With r²SCAN, we obtain for ZnLa3O(101) (space group Imma) a molecular NH3 adsorption energy (DFT, r2SCAN) of -0.78 eV.